Computed values

compound; symmetry; method; electron effective mass [m_e]
C24H34O6; C2; r2SCAN+rVV10; 5.60
KSbSTe; #11; hybrid DFT (HSE06); 0.21
delta-magnesium tetrahydroborate; -; DFT (r2SCAN); 0.62
Na2CaCdSb2; Pmc21; r2SCAN+rVV10; 0.17